Simulation summary

AlGaP2 [P3m1] | GFN1-xTB (tight binding) | volume of the unit cell (4 atoms): 87.70 Å³
AlMgPdSc [F-43m] | r2SCAN | volume of the unit cell (Z = 4): 272.2 Å³
CoMn2Ni [P4/mmm] | PET-OMat-S (machine-learned potential) | volume of the unit cell (4 atoms): 48.23 Å³
Ba3Ga2O6 [I4/mmm] | MS1 | volume of the unit cell: 344.2 Å³ | number of atoms in the cell: 22
Nb2Se [P4/nmm] | HSE06+D3(BJ) | volume of the unit cell (6 atoms): 103.6 Å³
As4GaSb3 [R3m] | PBE | volume of the unit cell (hexagonal axes, Z = 3): 841.1 Å³
Ni6GaSi [P4/mmm] | SevenNet-l3i5 (machine-learned potential) | volume of the unit cell (Z = 1): 88.66 Å³ | volume per atom: 11.08 Å³
AsHf2P [R3m] | r2SCAN | volume of the unit cell (hexagonal axes, 12 atoms): 225.0 Å³
Al5N2P3 [Imm2] | SCAN+rVV10 | volume of the unit cell (20 atoms): 312.3 Å³
RbRhSe2 [R-3m] | PBEsol | volume of the unit cell (hexagonal axes, 12 atoms): 280.0 Å³ | volume per atom: 23.33 Å³
Ba2BiIO3 [P2/m] | r2SCAN+rVV10 | volume of the unit cell (14 atoms): 376.3 Å³
L12 InPt3 [Pm-3m] | HISS | volume of the unit cell (4 atoms): 63.56 Å³
In2GaSb3 [I-4m2] | PET-MAD-S 1.6 (machine-learned potential) | volume of the unit cell (12 atoms): 395.2 Å³
SbSiTe3 [P-31m] | HSE06+D3 | volume of the unit cell: 297.5 Å³ | number of atoms in the cell: 10
Na3NiO2 [P42/mnm] | SevenNet-0 (machine-learned potential) | volume of the unit cell (Z = 2): 187.1 Å³
BiBrS [P4/nmm] | r2SCAN+rVV10 | volume of the unit cell (6 atoms): 181.2 Å³ | volume per atom: 30.20 Å³
CuK5Sb2 [R-3m] | r2SCAN+D3(BJ)-ATM | volume of the unit cell (hexagonal axes): 836.0 Å³ | number of formula units Z: 3
Be2CsF8V [R-3] | r2SCAN+U | volume of the unit cell (hexagonal axes, Z = 3): 535.7 Å³
CdSSeZn [P3m1] | PBE | volume of the unit cell (4 atoms): 99.19 Å³
CdSn2Te3 [P-3m1] | r2SCAN | volume of the unit cell: 185.6 Å³ | number of atoms in the cell: 6 | volume per atom: 30.93 Å³
ClTh [R-3m] | r2SCAN | volume of the unit cell (hexagonal axes, 12 atoms): 391.2 Å³ | volume per atom: 32.60 Å³
YScInGa [F-43m] | r2SCAN | volume of the unit cell (Z = 4): 362.4 Å³ | volume per atom: 22.65 Å³
MgAu2Al [P4/mmm] | r2SCAN | volume of the unit cell: 67.14 Å³ | number of formula units Z: 1 | volume per atom: 16.79 Å³
C7H5Cl2FN2O3 [P-1] | r2SCAN+rVV10 | volume of the unit cell: 434.4 Å³ | number of formula units Z: 2 | volume per atom: 10.86 Å³